Simulation summary

According to r²SCAN+SOC, a neutral Sb-on-As antisite in PtSbAs [P213] (48-atom cell, from the pure elements) (remark: doubtful: it includes the strain energy of another functional's geometry) has a formation energy of 0.3 eV.

At the HSE06 with spin–orbit coupling level, free holes in orthorhombic LiP₅ [Pna2₁, No. 33] shows a Seebeck coefficient at 300 K and a carrier concentration of 1e+18 cm⁻³ of 559 μV/K, a Seebeck coefficient at 300 K and a carrier concentration of 1e+19 cm⁻³ of 363 μV/K, a Seebeck coefficient at 300 K and a carrier concentration of 1e+20 cm⁻³ of 177 μV/K and a Seebeck coefficient at 300 K and a carrier concentration of 1e+21 cm⁻³ of 49 μV/K.

According to r²SCAN, trigonal SrIrRhO₆ [P3̄1c, No. 163] has a V/N of 14 A^3/atom.

According to r²SCAN+U, CrTiWO6 [P42nm] (at 300 K) has an ω at 50% κph accumulation of 66 cm^-1 and an ω at 90% κph accumulation of 213 cm^-1.

According to HSE06, orthorhombic CaHf₂ZrN₄ [Imma, No. 74] has a calculated band gap of 0.0 eV.

According to AMSET without the carriers' screening of phonons (r²SCAN's bands fitted to HSE06's, with spin-orbit coupling), monoclinic zirconium nitride fluoride (ZrNF) [P2₁/c, No. 14] has a POP share of the total hole scattering rate at 600 K (pure crystal) of 94 %, a thermoelectric power factor (PF) anisotropy ratio, best/worst axis, with hole doping optimized for the best axis (AMSET, T = 600 K) of 289.6, a doping-optimised p-type AMSET power factor along the most favourable axis at 600 K of 22.9 μW/(cm K²), a σ (p = 10¹⁹ cm⁻³, 600 K, AMSET) of 9 S/cm and an AMSET carrier mobility at a p-type doping level of 10¹⁹ cm⁻³ and T = 600 K of 6 cm2/V·s.

When MgP4 (CdP4 type, P21/c) is measured, the density is 2.56 g/cm³ (powder, directly measured density). According to r²SCAN, tetragonal magnesium tetraphosphide (MgP₄) [P4₁2₁2, No. 92] has a distance to the convex hull of 0.0 meV per atom, a cohesive energy of the solid of 3.45 eV/atom and a volumetric mass density of 2.50 g/cm3.

According to r²SCAN+D3(BJ)-ATM, tetragonal Ca₄Cd₄SiGe₃ [I4mm, No. 107] has an enthalpy of formation of -0.5 eV/atom.

According to r²SCAN+D3(BJ), AlGaS2Se [Cmc21] (+1.6% biaxial strain in the (010) plane, other dimensions held) has a calculated smallest direct gap of 2.722 eV.

At the r²SCAN level, tetragonal Ra₂Sr₂SiGe [P4̄m2, No. 115] (constrained to the Ba₂Sr₂SiGe lattice) shows a C33 of 58.41 GPa, a C44 of 7.39 GPa, a Hill-averaged Poisson ratio of 0.316, a longitudinal sound speed in the polycrystalline material of 2.977 km/s, a S-wave velocity of the polycrystalline material of 1.543 km/s and a Debye temperature ΘD from the average sound velocity of 150.0 K.

At the HSE06 level, ZnInGaTe4 [I-4] shows a calculated band gap of 1.8 eV.

According to r²SCAN, monoclinic Ca₄CeN₄ [C2/m, No. 12] (at T = 300 K) has a lattice thermal conductivity (κl) along [100] of 3.7 W m⁻¹ K⁻¹, a κL,b of 6.0 W m⁻¹ K⁻¹ and a κL along c of 3.7 W m⁻¹ K⁻¹.

According to r²SCAN, monoclinic Ca₂YAgS₄ [P2/m, No. 10] has an avg. Bader charge (Ag) of 0.48 e, an avg. Bader charge (Ca) of 1.51 e, an avg. Bader charge (Y) of 2.05 e and an avg. Bader charge (S) of -1.39 e.

At the HSE06 level, InAlSb2 [I-42d] shows a calculated minimum direct band gap of 1.26 eV, a volumetric mass density of 5.00 g/cm3 and an E_hull (compound itself excluded from the hull) of 2 meV per atom.

At the r²SCAN with HSE06 band edges level, v_{Ti} in triclinic Mg₄TiN₄ [P1̄, No. 2] (at the chemical potential limit most favorable to the defect) shows a defect formation energy at mid-gap of 5.50 eV.

According to r²SCAN, cubic LiZrCoSi [F4̄3m, No. 216] has a modulus of rigidity (G) of 91.6 GPa and an E of 228 GPa.